lithium thallium aluminum fluoride (LiTl<sub>2</sub>AlF<sub>6</sub>) (space group Fm-3m) / r²SCAN / softest optical mode frequency at q = 0 (negative if unstable) 64.61 1/cm
VNiAl2 (space group P4/mmm) / r²SCAN / reflectance at a wavelength of 450 nm 47 % / reflectance at a wavelength of 550 nm 50 % / reflectance at a wavelength of 633 nm 46 % / reflectance at a wavelength of 650 nm 47 %
ScNiPt6 (space group P4/mmm) / r²SCAN / logarithmic derivative of the magnetic moment with respect to volume 1.77 / bulk modulus 225 GPa
barium cobalt rhodium germanide (BaCoRhGe<sub>2</sub>) (space group I-4m2), (1 0 0) slab, 8.1 Å film / r²SCAN / surface formation energy 1.16 J/m^2
Nb<sub>3</sub>SeIBr<sub>3</sub>Cl<sub>3</sub> (space group P3m1) / r2SCAN+rVV10 shifted to the HSE06 gap / RI at 589 nm (polarization ⊥ c) 2.37 / refractive index n in the crystallographic c direction at λ = 589 nm 2.64
rubidium sodium hydride (RbNa<sub>2</sub>H<sub>3</sub>) (space group Immm) / r2SCAN+D3(BJ) / harmonic mean of the directional hole effective masses 1.720 m_e
a-O-Al-Si (25 at.% Al and 12.5 at.% Si, balance O), native oxygen interstitial (O<sub>i</sub>) / HSE (remark: this method missed its lab check; a learned potential made the glass; HSE06 spreads holes too much in silica; only 3 of 6 sites gave a value) / σ of the vertical level E − E<sub>V</sub> over sites, q = -2 → -1 0.14 eV
copper indium aluminum telluride (Cu<sub>2</sub>InAlTe<sub>4</sub>) (space group I-42m), holes / r2SCAN with spin–orbit coupling (remark: The undoped crystal's own electrons and holes change the coefficient by 10 μV/K or more up to 10¹⁸ per cm³ at 600 K and up to 10¹⁹ at 900 K, and the second set's often at heavier doping and lower temperature too. Those values, of which some even have their sign reversed, hang on the gap, and on giving electrons and holes the same relaxation time. r2SCAN usually makes a gap too narrow. HSE06 gives these bands a gap of 1.00 eV) / Seebeck coefficient at 300 K and a carrier concentration of 1e+18 cm⁻³ 452 μV K⁻¹ / Seebeck coefficient at 300 K and a carrier concentration of 1e+19 cm⁻³ 260 μV K⁻¹ / Seebeck coefficient at 300 K and a carrier concentration of 1e+20 cm⁻³ 101 μV K⁻¹ / Seebeck coefficient at 300 K and a carrier concentration of 1e+21 cm⁻³ 37 μV K⁻¹
La3BiNSe (space group P21/m) / r2SCAN+rVV10 / La 5d projected DOS at the Fermi level (states/eV per La atom) 0.69 / La 4f projected DOS at the Fermi level (states/eV per La atom) 0.082 / Bi 6s projected DOS at the Fermi level (states/eV per Bi atom) 0.004 / Bi 6p projected DOS at the Fermi level (states/eV per Bi atom) 0.11 / N 2p projected DOS at the Fermi level (states/eV per N atom) 0.096 / Se 4p projected DOS at the Fermi level (states/eV per Se atom) 0.058
intermetallic ScPdPtIn (space group F-43m) / r²SCAN / ħω_p 6.01 eV / Fermi velocity v<sub>F</sub> (rms) 7.31 ×10⁵ m/s / ρ·λ 10.1 ×10⁻¹⁶ Ω m²
yttrium manganese iron oxide (YMnFeO<sub>5</sub>) (space group Pbam) / r2SCAN+U / spin splitting between the valence band edges 0.81 eV / opposite-spin conduction band edge above the CBM 0.54 eV
Pt<sub>5</sub>S<sub>3</sub>Se<sub>6</sub>Te (space group P3m1) / rev-vdW-DF2 / volume 20.1 Å^3/atom
Ba<sub>3</sub>Ni(CN)<sub>3</sub> (space group P6<sub>3</sub>/m) / r²SCAN / modulus of elasticity in shear 21.3 GPa / Young's modulus 55.9 GPa / ν 0.32 / density 4.29 g/cc / bulk modulus 50.3 GPa / A<sub>U</sub> 1.3
intermetallic ScPdAg<sub>2</sub> (space group Pmmn) / r²SCAN / ħω_p 4.67 eV / Fermi velocity v<sub>F</sub> (rms) 5.88 ×10⁵ m/s / ρ·λ 14.5 ×10⁻¹⁶ Ω m² / lowest Drude plasma frequency 3.90 eV / highest plasma frequency ω<sub>p</sub> in any direction 5.13 eV / ρλ along the most favorable axis 12.1 ×10⁻¹⁶ Ω m²
mercury hafnium sulfide (HgHfS<sub>2</sub>) (space group R3m) / r2SCAN+rVV10 / 5d orbital population per Hg atom (occupied states) 10 / mercury 5d band centre (filled states only, valence band top at zero) -5.07 eV / 5d orbital population per Hf atom (occupied states) 2.6 / 3p orbital population per S atom (occupied states) 4.6 / sulfur 3p band centre (filled states only, valence band top at zero) -3.56 eV
calcium zinc fluoride (CaZn<sub>3</sub>F<sub>8</sub>) (space group Cm) / r²SCAN / stiffness matrix element C<sub>11</sub> 111 GPa / stiffness matrix element C<sub>12</sub> 66.7 GPa / stiffness matrix element C<sub>13</sub> 48.3 GPa / stiffness matrix element C<sub>22</sub> 146 GPa / stiffness matrix element C<sub>23</sub> 53.8 GPa / stiffness matrix element C<sub>33</sub> 143 GPa
intermetallic Sc<sub>2</sub>Fe<sub>2</sub>Ga (space group Immm) / r²SCAN / maximum integrated spin magnetization within an atomic sphere 2.20 μ_B
CoTa2O6 (space group P42/mnm), at 300 K / r2SCAN+U / frequency at which the normalised accumulated lattice thermal conductivity for 100 nm crystallites reaches 50% 92 1/cm / frequency at which the normalised accumulated lattice thermal conductivity for 100 nm crystallites reaches 90% 284 1/cm
Na<sub>3</sub>Sb(0001) grown on rhombohedral Al<sub>2</sub>O<sub>3</sub>(01-12), fit 2 / r2SCAN+rVV10 with HSE06 band edges / valence band discontinuity ΔE<sub>v</sub> (positive if higher in Na<sub>3</sub>Sb) 4.19 eV / conduction band discontinuity ΔE<sub>c</sub> (positive if higher in Na<sub>3</sub>Sb) -3.12 eV
Ge<sub>7</sub>C (space group Pmm2), +2% biaxial strain in the (010) plane / r²SCAN / cell length a 3.891 angstrom / cell length b 7.618 angstrom / unit cell dimension c 5.505 angstrom / density 5.295 g/cc / avg. NN distance r<sub>NN</sub> 2.250 angstrom / min. Ge–1NN distance 2.033 angstrom
C<sub>6</sub>H<sub>5</sub>ClIN (space group P2<sub>1</sub>2<sub>1</sub>2<sub>1</sub>) / r2SCAN+rVV10 / a-axis hole mass m<sub>h</sub>,a 1.9 m_e
AgTe<sub>2</sub>Se<sub>3</sub> (space group Immm) / r2SCAN+rVV10 / total DOS at the Fermi energy calculated with SOC 0.39 per eV per atom
intermetallic Cu<sub>2</sub>ZrIn (space group P6<sub>3</sub>/mmc) / r²SCAN / 3d orbital population per Cu atom (occupied states) 9.7 / normalized first moment of the occupied Cu 3d projected density of states about E<sub>F</sub> -3.48 eV / 4d orbital population per Zr atom (occupied states) 3.2 / normalized first moment of the occupied Zr 4d projected density of states about E<sub>F</sub> -2.25 eV / 5s orbital population per In atom (occupied states) 1.2 / normalized first moment of the occupied In 5s projected density of states about E<sub>F</sub> -6.46 eV
BaSr<sub>2</sub>GaO<sub>4</sub>F (space group I4/mcm), (1 0 0) slab, top layer Sr, then 2 O / r²SCAN / surface formation energy 1.09 J/m^2
rocksalt calcium telluride (space group Fm-3m) / LAK / C<sub>33</sub> 85.7 GPa / C<sub>44</sub> 21.2 GPa / C<sub>66</sub> 21.2 GPa
barium yttrium rhodium oxide (Ba<sub>3</sub>YRhO<sub>6</sub>) (space group R-3c) / HSE / calculated E<sub>gap</sub> 3.86 eV
intermetallic Ti<sub>5</sub>FeRh<sub>6</sub> (space group Immm) / r2SCAN with spin–orbit coupling / spin magnetization 0.12 T
calcium tin zinc oxide (CaSn<sub>2</sub>Zn<sub>3</sub>O<sub>6</sub>) (space group P4mm) / r2SCAN+D3(BJ) / mean density of states in a window of roughly ±0.4 eV centred on E<sub>F</sub> 0.028 states/eV per atom
intermetallic YRhIn<sub>2</sub> (space group Cmcm), +1.6% biaxial strain in the (100) plane / r²SCAN / longest Y bond length in the first coordination shell 3.452 angstrom / out-of-plane strain ε<sub>⊥</sub> for the (100) orientation -2.154 %
Bi<sub>4</sub>Se<sub>3</sub>S<sub>3</sub> (space group Pmc2<sub>1</sub>), lead on the bismuth site (Pb<sub>Bi</sub>), site 2a at 0 0.09 0 / r2SCAN+rVV10 with HSE06 band edges / trap level E<sub>t</sub> − E<sub>v</sub> (+/−) 0.28 eV / trap depth E<sub>c</sub> − E<sub>t</sub> (+/−) 1.40 eV
copper(II) molybdate-III / HSE (remark: not the ground state) / calculated largest eigenvalue gap in the neighborhood of the Fermi level 2.569 eV / calculated HOMO-LUMO energy gap ΔE<sub>HL</sub> 2.569 eV / maximum spin magnetic moment on a single atom 0.771 μ_B
RhSbAs (space group P2<sub>1</sub>/c) / r2SCAN with spin–orbit coupling (remark: The undoped crystal's own electrons and holes change the coefficient by 10 μV/K or more up to 10¹⁹ per cm³ at 600 K and up to 10²⁰ at 900 K, and the second set's often at heavier doping and lower temperature too. Those values hang on the gap, and on giving electrons and holes the same relaxation time. r2SCAN usually makes a gap too narrow. HSE06 gives these bands a gap of 0.59 eV) / thermopower S (undoped, T = 300 K) 57 μV K⁻¹ / thermopower S (undoped, T = 600 K) 52 μV K⁻¹ / thermopower S (undoped, T = 900 K) 41 μV K⁻¹